Computed values

Calculations on Tl2Hg3Te4 in C2/c with GGA-PBE yield a net magnetic moment of 0.00 μB per formula unit.

Calculations on tetragonal Mn2Ni in I4/mmm with r²SCAN+rVV10 yield a net magnetic moment of 0.00 μB per formula unit.

With GGA-PBE, we obtain for orthorhombic EuGa2Se4 in Fddd a net magnetic moment of 0.00 μB per formula unit.

With r²SCAN, we obtain for CuAu-I-type MnIr a net magnetic moment of 0.00 μB per formula unit.

With LDA, we obtain for trigonal HfVS3Te in P3m1 (remark: another spin order may be lower) a net magnetic moment of 1.09 μB per formula unit.

With r²SCAN+U, we obtain for tetragonal CoGa2O4 in P4122 a net magnetic moment of 0.00 μB per formula unit.

With r²SCAN, we obtain for orthorhombic Re2O5(OH) in Amm2 a net magnetic moment of 0.00 μB per formula unit.

With r²SCAN+U, we obtain for FeAlBP3O12 in P63 a net magnetic moment of 0.00 μB per formula unit.